## Lu2CoAl4Si2 (I4/mmm)
r2SCAN results
net moment per formula unit: 0.00 μB

## InAlTe2 (R3m)
r2SCAN results
total magnetic moment per formula unit: 0.00 μB

## Fe2Mo (P63/mmc)
PBE results
remark: doubtful
magnetic moment per formula unit: 1.18 μB

## Ga2SbP (I-42d)
r2SCAN results
total magnetic moment: 0.00 μB per formula unit

## CsPd2As2 (Pnma)
r2SCAN results
magnetic moment per formula unit: 0.00 μB

## Y3UGe3 (R3c)
r2SCAN results
remark: the magnetic order is undecided
total spin moment per formula unit: 3.0 μB

## Y4CoSb (P21/m)
r2SCAN results
total magnetic moment per formula unit: 0.00 μB

## HgBiSb (Cm)
r²SCAN+rVV10 results
total spin moment per formula unit: 0.00 μB